{"compound": "tetragonal CaMg₅N₂Bi₂", "space_group": "I4/mmm", "method": "r2SCAN", "volume of the unit cell [Å³]": 359.2, "number of formula units Z": 2, "volume per atom [Å³]": 17.96}
{"compound": "cubic AgO", "space_group": "Fm3̄m", "method": "PBE", "cell volume V [Å³]": 102.0, "number of formula units Z": 4}
{"compound": "triclinic CaTi₄O₈", "space_group": "P1̄", "method": "r2SCAN+U", "unit-cell volume (13 atoms) [Å³]": 173.0}
{"compound": "monoclinic (C₃N₃Cl₃)(Cl₂)₂", "space_group": "Cm", "method": "PBE+D3", "cell volume (26 atoms) [Å³]": 545.2}
{"compound": "orthorhombic UH₂Te", "space_group": "Pmmn", "method": "r2SCAN", "cell volume (Z = 2) [Å³]": 122.7, "volume per atom [Å³]": 15.34}
{"compound": "monoclinic Ag₂AlO(BO₃)", "space_group": "P2₁", "method": "r2SCAN", "unit cell volume (16 atoms) [Å³]": 214.1, "volume per atom [Å³]": 13.38}
{"compound": "monoclinic YInGe₂O₇", "space_group": "C2", "method": "PBE", "volume of the conventional unit cell [Å³]": 305.5, "number of formula units Z": 2, "volume per atom [Å³]": 13.89}
{"compound": "monoclinic YIn₂Cu₃O₆", "space_group": "C2/m", "method": "PET-OMAD-S (machine-learned potential)", "unit cell volume (24 atoms) [Å³]": 339.2}
{"compound": "Rh5Sn7", "space_group": "I4mm", "method": "r2SCAN", "cell volume (24 atoms) [Å³]": 472.6}
{"compound": "rhombohedral SnSe₂", "space_group": "R3̄m", "method": "r2SCAN+D3(BJ)", "volume of the conventional unit cell (hexagonal axes, Z = 3) [Å³]": 240.5}
{"compound": "gamma′-Ni₃Al", "method": "r2SCAN", "unit-cell volume [Å³]": 43.85, "number of formula units Z": 1, "volume per atom [Å³]": 10.96}
{"compound": "MoIr3Pt4", "space_group": "I4/mmm", "method": "r2SCAN-L", "conventional cell volume [Å³]": 243.2, "number of atoms in the cell": 16}
{"compound": "rhombohedral PbZrO₃", "space_group": "R3̄", "method": "PBEsol", "conventional cell volume (hexagonal axes, 30 atoms) [Å³]": 494.9, "volume per atom [Å³]": 16.50}
{"compound": "trigonal Y₂HfO₄F₂", "space_group": "P3̄m1", "method": "r2SCAN+rVV10", "unit-cell volume [Å³]": 109.7, "number of atoms in the cell": 9}
{"compound": "tetragonal CsKOsO₄", "space_group": "I4̄", "method": "r2SCAN", "cell volume [Å³]": 359.1, "number of formula units Z": 2, "volume per atom [Å³]": 25.65}
{"compound": "monoclinic CuPdTe₄", "space_group": "P2/m", "method": "r2SCAN+rVV10", "unit-cell volume [Å³]": 145.1, "number of formula units Z": 1, "volume per atom [Å³]": 24.18}
{"compound": "Li2HgSn", "space_group": "I4/mmm", "method": "LDA", "volume of the unit cell (8 atoms) [Å³]": 142.0}
{"compound": "rhombohedral ordered Ge₀.₃Si₀.₇", "space_group": "R3m", "method": "r2SCAN", "volume of the conventional unit cell (hexagonal axes) [Å³]": 625.6, "number of atoms in the cell": 30, "volume per atom [Å³]": 20.85}
{"compound": "HgCr2O4", "space_group": "Fd-3m", "method": "r2SCAN", "unit-cell volume [Å³]": 655.8, "number of atoms in the cell": 56}
{"compound": "Ca2OsO6", "space_group": "P-3", "method": "MS0", "unit cell volume [Å³]": 107.1, "number of formula units Z": 1}
{"compound": "cubic ScIr₂Ga", "space_group": "Fm3̄m", "method": "HSE06", "unit-cell volume [Å³]": 238.5, "number of atoms in the cell": 16, "volume per atom [Å³]": 14.91}
{"compound": "orthorhombic CeAuGa", "space_group": "Imm2", "method": "r2SCAN", "cell volume V [Å³]": 269.5, "number of atoms in the cell": 12}
{"compound": "KTaB2O6", "space_group": "Pmn21", "method": "r2SCAN", "unit cell volume (Z = 2) [Å³]": 269.6}
{"compound": "rhombohedral Ni₂PI", "space_group": "R3̄m", "method": "MACE-MPA-0 (machine-learned potential)", "remark": "doubtful: it relaxed to a cell whose proportions differ from the given one's by over 8%", "unit cell volume (hexagonal axes) [Å³]": 219.2, "number of atoms in the cell": 12}
{"compound": "monoclinic Hg₄SSe₂Te", "space_group": "Pm", "method": "PET-MAD-S 1.6 (machine-learned potential)", "unit cell volume (8 atoms) [Å³]": 241.7, "volume per atom [Å³]": 30.22}
{"compound": "rhombohedral Ba₂YBiO₆", "space_group": "R3̄", "method": "r2SCAN", "volume of the conventional unit cell (hexagonal axes, 30 atoms) [Å³]": 476.1, "volume per atom [Å³]": 15.87}
{"compound": "orthorhombic PbTi₂O₅", "space_group": "Pmmn", "method": "WC", "conventional cell volume (Z = 2) [Å³]": 210.4, "volume per atom [Å³]": 13.15}
{"compound": "Ge5Si3", "space_group": "Pm", "method": "GFN1-xTB (tight binding)", "cell volume V [Å³]": 187.5, "number of atoms in the cell": 8}
{"compound": "tetragonal KLi₂VO₄", "space_group": "I4̄2m", "method": "HSE06", "unit cell volume [Å³]": 201.6, "number of atoms in the cell": 16}
{"compound": "MgSc4Ag2Zn", "space_group": "R-3m", "method": "vdW-DF2", "unit cell volume (hexagonal axes) [Å³]": 516.5, "number of formula units Z": 3}
{"compound": "Sr2PtZn3", "space_group": "R-3m", "method": "HSE06", "unit cell volume (hexagonal axes) [Å³]": 391.9, "number of atoms in the cell": 18}
{"compound": "hexagonal Ta₄Mo₃", "space_group": "P6/mmm", "method": "r2SCAN", "volume of the unit cell (7 atoms) [Å³]": 122.0}